First-principles data

* Ga₂RuSr (R-3m, no. 166): r2SCAN meta-GGA colour CIELAB (L*) 82, colour CIELAB (a*) -1, colour CIELAB (b*) 5, colour CIELAB (C*) 5
* Al₃Pd₄MgLa₂ (P-4m2, no. 115): r2SCAN meta-GGA colour CIELAB (L*) 82, colour CIELAB (a*) -2, colour CIELAB (b*) 14, colour CIELAB (C*) 14
* Ir₃TbB₂ (P6/mmm, no. 191): r2SCAN meta-GGA colour CIELAB (L*) 79, colour CIELAB (b*) 9, colour CIELAB (C*) 9
* Ag₃Sc₂Y (P4/mmm, no. 123): r2SCAN meta-GGA colour CIELAB (L*) 69, colour CIELAB (a*) 5, colour CIELAB (b*) 3, colour CIELAB (C*) 6
* CaRh3GaSn (P-6m2): r2SCAN meta-GGA colour CIELAB (L*) 84, colour CIELAB (a*) 0.00, colour CIELAB (b*) 11, colour CIELAB (C*) 11
* InMgLa₂ (P4/mmm, no. 123): r2SCAN meta-GGA colour CIELAB (L*) 81, colour CIELAB (a*) 0.00, colour CIELAB (b*) -1, colour CIELAB (C*) 1
* GaSrBa (I4mm, no. 107): r2SCAN+rVV10 colour CIELAB (L*) 79, colour CIELAB (a*) -2, colour CIELAB (b*) 7, colour CIELAB (C*) 7
* Sn₄GaCu₃La₂ (P-4m2, no. 115): r2SCAN meta-GGA colour CIELAB (L*) 80, colour CIELAB (a*) 1, colour CIELAB (b*) 0.00, colour CIELAB (C*) 1
* Ga₃InAu₂Ca₂ (Cm, no. 8): r2SCAN meta-GGA colour CIELAB (L*) 80, colour CIELAB (a*) 1, colour CIELAB (b*) -2, colour CIELAB (C*) 2
* HgAs2 (C2/m): r2SCAN+rVV10 colour CIELAB (L*) 71, colour CIELAB (a*) -1, colour CIELAB (b*) 0.00, colour CIELAB (C*) 1
* Mg3AuIn (Pm-3m): r2SCAN meta-GGA colour CIELAB (L*) 90, colour CIELAB (a*) 3, colour CIELAB (b*) 3, colour CIELAB (C*) 4
* Ir₆RuV (P4/mmm, no. 123): r2SCAN meta-GGA colour CIELAB (L*) 87, colour CIELAB (a*) 0.00, colour CIELAB (b*) -1, colour CIELAB (C*) 1
* Ir₂Hf₂Y (I4/mmm, no. 139): r2SCAN meta-GGA colour CIELAB (L*) 73, colour CIELAB (a*) 2, colour CIELAB (b*) 7, colour CIELAB (C*) 7
* ZrPdPt4 (C2/m): r2SCAN meta-GGA colour CIELAB (L*) 80, colour CIELAB (a*) 2, colour CIELAB (b*) 5, colour CIELAB (C*) 5
* Pd5Au2Zn2 (C2/m): r2SCAN meta-GGA colour CIELAB (L*) 82, colour CIELAB (a*) 0.00, colour CIELAB (b*) 5, colour CIELAB (C*) 5
* Rh₃WMg₂ (P4/mmm, no. 123): r2SCAN meta-GGA colour CIELAB (L*) 81, colour CIELAB (a*) 2, colour CIELAB (b*) 5, colour CIELAB (C*) 6
* IrRu₂Zr₃ (P4/mmm, no. 123): r2SCAN meta-GGA colour CIELAB (L*) 74, colour CIELAB (a*) 3, colour CIELAB (b*) 1, colour CIELAB (C*) 3
* Pt₂LuSi₂ (I4/mmm, no. 139): r2SCAN meta-GGA colour CIELAB (L*) 76, colour CIELAB (a*) 1, colour CIELAB (b*) 4, colour CIELAB (C*) 4
* Ga₅RuLa (P4/mmm, no. 123): r2SCAN meta-GGA colour CIELAB (L*) 77, colour CIELAB (a*) 0.00, colour CIELAB (b*) -2, colour CIELAB (C*) 2
* Bi₂InMg₉ (P4/mmm, no. 123): r2SCAN meta-GGA colour CIELAB (L*) 88, colour CIELAB (a*) -1, colour CIELAB (b*) -3, colour CIELAB (C*) 3
* CuCoY₂Ge₄ (Amm2, no. 38): r2SCAN meta-GGA colour CIELAB (L*) 76, colour CIELAB (a*) 3, colour CIELAB (b*) -1, colour CIELAB (C*) 3
* MgRh4Zn2In (P4/mmm): r2SCAN meta-GGA colour CIELAB (L*) 77, colour CIELAB (a*) -1, colour CIELAB (b*) -1, colour CIELAB (C*) 1
* Cu₃Hf₂Sc₃ (Immm, no. 71): r2SCAN meta-GGA colour CIELAB (L*) 75, colour CIELAB (a*) 0.00, colour CIELAB (b*) 6, colour CIELAB (C*) 6
* AlRh₅ (Cmmm, no. 65): r2SCAN meta-GGA colour CIELAB (L*) 89, colour CIELAB (a*) -1, colour CIELAB (b*) 3, colour CIELAB (C*) 3
* Ru₂ZrSi₂ (I4/mmm, no. 139): r2SCAN meta-GGA colour CIELAB (L*) 72, colour CIELAB (a*) 2, colour CIELAB (b*) -2, colour CIELAB (C*) 3
* YLaSb (I4/mmm, no. 139): r2SCAN+rVV10 colour CIELAB (L*) 65, colour CIELAB (a*) 2, colour CIELAB (b*) -6, colour CIELAB (C*) 6
* Pd₃Y (I4/mmm, no. 139): r2SCAN meta-GGA colour CIELAB (L*) 76, colour CIELAB (a*) -1, colour CIELAB (b*) -1, colour CIELAB (C*) 1
* Al₁₂Pt₇Y₂ (P-6, no. 174): r2SCAN meta-GGA colour CIELAB (L*) 77, colour CIELAB (a*) 0.00, colour CIELAB (b*) 3, colour CIELAB (C*) 3
* NbHfMg₂N₄ (P2/m, no. 10): r2SCAN meta-GGA colour CIELAB (L*) 49, colour CIELAB (a*) -1, colour CIELAB (b*) -21, colour CIELAB (C*) 21
* AlZr₄As (P4/mcc, no. 124): r2SCAN meta-GGA colour CIELAB (L*) 79, colour CIELAB (a*) -2, colour CIELAB (b*) 4, colour CIELAB (C*) 4
* Cu₂NiLa₂ (C2/m, no. 12): r2SCAN meta-GGA colour CIELAB (L*) 80, colour CIELAB (a*) 2, colour CIELAB (b*) 4, colour CIELAB (C*) 4
* ScPt (Cmcm): r2SCAN meta-GGA colour CIELAB (L*) 80, colour CIELAB (a*) -2, colour CIELAB (b*) 14, colour CIELAB (C*) 14